Computed values

r2SCAN+rVV10 run on SrIn2 (P63/mmc), (20-23) facet finished: surface energy = 0.91 J/m2
r2SCAN+rVV10 with HSE06 band edges run on Rh (111)/Rb2TeCl6 (111) (remark: this method failed a lab check: a barrier's change between two metals on one substrate) finished: electron barrier = 1.84 eV, hole barrier = 1.24 eV
r2SCAN run on Na3Ho3SnS8 (R-3m) finished: electron density of states mass = 0.42 m_e, effective density of conduction states at 300 K = 6.8e+18 per cm³, distance to the next conduction band = 1.85 eV, hole mass = 1.0 m_e, hole density of states mass = 2.3 m_e, effective density of valence states at 300 K = 8.7e+19 per cm³
r2SCAN run on Ti2Mn4Al3C3 (C2/c) finished: electrons per atom (filled shells, C 2p) = 3.4, band centre from the Fermi level (filled shells, C 2p) = -4.54 eV
r2SCAN + SOC run on C13H14N2O3S (P-1) finished: valence spin splitting = 0.00 meV, valence spin splitting coefficient α = 0.00 eV Å, conduction spin splitting = 0.00 meV, conduction spin splitting coefficient α = 0.00 eV Å
SCAN+rVV10 run on Sc3YN2 (P63/mmc), +2.4% biaxial strain in the (0001) plane, other dimensions held finished: density of states within about 0.4 eV of the Fermi level = 0.775 states/eV per atom
r2SCAN run on TiMnRh4Zn2 (P4/mmm) finished: shear modulus = 83.6 GPa, Young's modulus = 220 GPa, Poisson ratio = 0.31, density = 9.79 g/cm³, hydrostatic bulk modulus = 198 GPa, universal anisotropy index = 0.61
r2SCAN run on Sc2GeP (Cmcm) finished: electrons per atom (filled shells, Sc 3d) = 1.9, band centre from the Fermi level (filled shells, Sc 3d) = -2.34 eV, electrons per atom (filled shells, Ge 4s) = 1.4, band centre from the Fermi level (filled shells, Ge 4s) = -8.91 eV, electrons per atom (filled shells, Ge 4p) = 3.1, band centre from the Fermi level (filled shells, Ge 4p) = -2.98 eV
HSE06 run on AlB2-type hafnium diboride, (10-10) biaxial strain, ε = +0.75% finished: density of states within about 0.2 eV of the Fermi level = 0.089 states/eV per atom, energy relative to the unstrained cell = 2.230 meV/atom, mean in-plane stress, positive in tension = 4.741 GPa
r2SCAN run on defect chalcopyrite HgAl2Se4 finished: rms displacement along one axis at 0 K (Hg) = 0.043 Å, rms displacement along one axis at 0 K (Al) = 0.053 Å, rms displacement along one axis at 0 K (Se) = 0.045 Å
r2SCAN+rVV10 run on Cu2HgSiSe4 (010)/MgGeO3 (11-1) interface finished: work of separation = 0.57 J/m², shortest distance across = 2.17 Å, interface dipole = 0.41 eV
HSE06 run on Cu2HgSiSeTe3 (P1) (remark: doubtful: it includes the strain energy of another functional's geometry) finished: energy relative to the Cm order with 67% unlike pairs = 17.49 meV/atom